First-principles data

crystal & symmetry & system & method & remark & result \\
\hline
wurtzite ZnO & P63mc & (Li_Zn–Mg_Zn) defect complex & HSE06 & a level of Li_Zn(0) may be missing; Li_Zn probably holds its hole too weakly here & binding energy E_b (Li_Zn^{0} + Mg_Zn^{0} → (Li_Zn–Mg_Zn)^{0}, positive if bound) 0.00 eV \\
YCoSi2 (101) & Cmcm & treated as non-magnetic & r2SCAN & - & surface energy 1.65 J/m2 \\